Calculated properties

1. La2Mg4RuIr [Amm2]: r²SCAN lanthanum 5d occupation number per atom 2.6, lanthanum 5d band centre (filled states only, Fermi level at zero) -2.08 eV, lanthanum 4f occupation number per atom 0.2, lanthanum 4f band centre (filled states only, Fermi level at zero) -1.57 eV, ruthenium 4d occupation number per atom 7.8, ruthenium 4d band centre (filled states only, Fermi level at zero) -1.87 eV
2. zircon-type ZrSiO4, V_Si defect: PBE0 (remark: v_Si can rearrange into a lower defect) metastable E(3−/2−) - E_VBM 3.13 eV, metastable E(4−/3−) - E_VBM 3.17 eV